Calculated properties

Q: What does HSE06 hybrid DFT give for the (110) surface plane of tetragonal Ru3Nb2Ti (No. 123) (10.7 Å film)?
A: The mean density of states in a window of roughly ±0.2 eV centred on EF is 0.550 states/eV per atom.

Task: estimate the r2SCAN meta-GGA result for Ga3AlP2Sb2 (P3m1) (+2% uniaxial strain along [11-20], other dimensions held).
Answer: mean density of states in a window of roughly ±0.2 eV centred on EF 0.025 states/eV per atom, strain energy per atom 3.506 meV per atom and tension-positive uniaxial stress 2.243 GPa

Task: estimate the vdW-DF3-opt1 result for the (101) surface of Ti4Ru5Sn (P4/mmm) (9.0 Å film).
Answer: mean density of states in a window of roughly ±0.2 eV centred on EF 0.503 states/eV per atom

Task: estimate the optB88-vdW result for the (311) surface of L12 Pt3Ag (Pm-3m) (5.9 Å film).
Answer: mean density of states in a window of roughly ±0.2 eV centred on EF 1.158 states/eV per atom

Task: estimate the r2SCAN meta-GGA result for Pt2Zn4AlSi (P-6m2).
Answer: mean density of states in a window of roughly ±0.2 eV centred on EF 0.140 states/eV per atom

Task: estimate the N12 result for YAgZnAl2 (I4mm).
Answer: mean density of states in a window of roughly ±0.2 eV centred on EF 0.435 states/eV per atom

Task: estimate the HSE06 hybrid DFT result for tetragonal RuPtW (No. 129).
Answer: mean density of states in a window of roughly ±0.2 eV centred on EF 0.441 states/eV per atom

Q: What does r²SCAN+rVV10 give for trigonal ReTi2Se2Te4 (No. 156)?
A: The mean density of states in a window of roughly ±0.2 eV centred on EF is 0.475 states/eV per atom, the spin polarization near the Fermi level is 43.87 % and the maximum site-projected spin moment is 0.634 μ_B.

Task: estimate the SCAN result for rhombohedral CuBa2Si (No. 160) (on the lattice of Ba2PtSi).
Answer: mean density of states in a window of roughly ±0.2 eV centred on EF 0.668 states/eV per atom and mean carrier speed at the Fermi energy 3.195 10⁵ m/s

Q: What does GGA-PBEsol give for cubic LaH2?
A: The mean density of states in a window of roughly ±0.2 eV centred on EF is 0.315 states/eV per atom, the mean carrier speed at the Fermi energy is 5.114 10⁵ m/s, the modulus of rigidity (Hill average) is 32.94 GPa, the Young's modulus E in the Hill approximation is 84.92 GPa, the C11 is 92.20 GPa and the C12 is 54.39 GPa.

Task: estimate the mTASK result for tetragonal NiZnYGe2 (No. 119).
Answer: mean density of states in a window of roughly ±0.2 eV centred on EF 0.205 states/eV per atom

Q: What does GGA-PBEsol give for NbMo8 (I4/mmm) (+1% biaxial strain in the (001) plane)?
A: The mean density of states in a window of roughly ±0.2 eV centred on EF is 0.568 states/eV per atom, the strain energy per atom is 5.038 meV per atom and the average in-plane stress (σxx + σyy)/2 (tensile > 0) is 5.086 GPa.

Q: What does HISS give for hexagonal C40 TiSi2 (+2% biaxial strain in the (10-10) plane, other dimensions held)?
A: The mean density of states in a window of roughly ±0.2 eV centred on EF is 0.294 states/eV per atom, the strain energy per atom is 15.05 meV per atom and the average in-plane stress (σxx + σyy)/2 (tensile > 0) is 8.458 GPa.

Q: What does WC give for tetragonal Cu2RhMo (No. 123)?
A: The mean density of states in a window of roughly ±0.2 eV centred on EF is 1.204 states/eV per atom and the mean carrier speed at the Fermi energy is 2.916 10⁵ m/s.

Q: What does GGA-PBEsol give for orthorhombic InRuMg (No. 38)?
A: The mean density of states in a window of roughly ±0.2 eV centred on EF is 0.430 states/eV per atom.

Task: estimate the r2SCAN meta-GGA result for tetragonal Au8Ir (No. 139).
Answer: mean density of states in a window of roughly ±0.2 eV centred on EF 0.494 states/eV per atom